{"compound": "InKCl₄", "space_group": "I4₁/a", "method": "HSE06", "calculated least direct gap [eV]": 5.00}
{"compound": "MnCaO₃", "space_group": "R3̄c", "experimental value": "MnCaO3 (orthorhombic perovskite, Pnma): ordered moment = 2.75 μB (for Mn)", "method": "r2SCAN", "largest atomic moment [μB]": 2.40, "magnetisation [T]": 0.00, "lead of parallel spins over the best other order [meV per magnetic atom]": -54.2}